Calculated properties

At the PBEsol level, ordered ScZn0.75Cd0.25Sn (space group #44) shows a unit-cell volume (24 atoms) of 477.8 Å³ and a volume per atom of 19.91 Å³.